DFT results

According to r²SCAN, Ga2Ti6N in P4/mmm has a calculated E_gap of 0.0 eV.
According to r²SCAN, Zn5Al3 in R-3m has an average volume per atom of 15 Å³/atom.
At the r²SCAN level, Cd2MnTe3 in I-4m2 shows a density of 5.41 g/cm³, an E_compound − E_competing phases of 1 meV per atom and a cohesive energy Ec of 2.60 eV/atom.
At the r²SCAN+rVV10 level, Ag2Y3RbTe6 in C2/m shows a DOS-weighted average of E − E_VBM over occupied Te 5s states of -10.63 eV, a per-atom electron population of the occupied Te(5p) states of 4.7 and a DOS-weighted average of E − E_VBM over occupied Te 5p states of -2.01 eV.
According to r²SCAN, Ti4SrBa3O12 in I4mm has a magnitude of the Ti quadrupole coupling constant of 9.27 MHz and a highest Ti NQR frequency of 1.97 MHz.
At the r²SCAN+rVV10 level, TiF in R-3m shows an average volume per atom of 13 Å³/atom.
At the HSE06 with spin–orbit coupling level, electrons in scheelite-type NaTcO4 in I41/a shows a thermoelectric power at 600 K and a carrier density of 1e+18 cm⁻³ of -707 μV K⁻¹, a thermoelectric power at 600 K and a carrier density of 1e+19 cm⁻³ of -509 μV K⁻¹, a thermoelectric power at 600 K and a carrier density of 1e+20 cm⁻³ of -313 μV K⁻¹ and a thermoelectric power at 600 K and a carrier density of 1e+21 cm⁻³ of -131 μV K⁻¹.
At the r²SCAN with HSE06 band edges level, Ba on K's site in KBaYSi2O7 in P21/c (in the growth that favours it most) (remark: further charges may be stable) shows a formation energy at the VBM for charge state +1 of -4.19 eV, a formation energy at the VBM for charge state 0 of 1.50 eV and a formation energy at the VBM for charge state -1 of 8.52 eV.
According to GGA-PBEsol, PtPd3Se8 in R-3 has an enthalpy of formation of -0.3 eV/atom.
According to r²SCAN, the vacancy–H complex (V_Sc–H_i) in cubic Sc2O3 (remark: the host may rearrange around v_Sc–H_i(+2); the host may rearrange around v_Sc(+1)) has a binding energy Eb (positive means attraction) for (V_Sc-H_i)²⁺ formed from V_Sc¹⁺ + H_i¹⁺ of 0.85 eV.
According to r²SCAN with HSE06 band edges, an O self-interstitial (O_i) in Ti3GeO8 in C222 has a (3+/2+) defect level above the top of the valence band of 0.68 eV, a (3+/2+) defect level below the bottom of the conduction band of 3.29 eV, a (2+/0) defect level above the top of the valence band of 1.19 eV, a (2+/0) defect level below the bottom of the conduction band of 2.78 eV, a (0/2-) defect level above the top of the valence band of 2.70 eV and a (0/2-) defect level below the bottom of the conduction band of 1.26 eV.
According to r²SCAN with HSE06 band edges, interstitial H in NdBi2O4Br in P4/mmm (remark: 4f levels left out) has a (1+/0) defect level above the top of the valence band of 2.13 eV and a (1+/0) defect level below the bottom of the conduction band of 0.01 eV.
At the r²SCAN+rVV10 with HSE06 band edges level, a Ge atom occupying an As lattice site (GeAs) in As2Se2S in C2/m (site 4i at 0.11 0 0.42) shows a (0/1-) defect level above the top of the valence band of 0.00 eV and a (0/1-) defect level below the bottom of the conduction band of 1.11 eV.
According to GGA-PBEsol, WNbSi2C4 in P3m1 has a bulk modulus B of 222 GPa.
At the r²SCAN level, G-phase Ni16Ta6Ge7 shows an interband contribution to ε2 at 0.5 eV of 98, an interband contribution to ε2 at 0.75 eV of 61, an interband contribution to ε2 at 1 eV of 33, an interband contribution to ε2 at 1.25 eV of 23, an interband contribution to ε2 at 1.5 eV of 21 and an interband contribution to ε2 at 2 eV of 26.
According to r²SCAN, Sc4CSe2 in Cmmm has a perceptual lightness L* of 61, a CIE a* of 5, a CIE b* of 1 and a CIELAB chroma C* of 5.